Calculations on Li$_{3}$PSe$_{4}$ (P-43m, cubic) with DFT (r2SCAN) yield a cell volume V of 243.9 Å³ and a number of formula units Z of 1.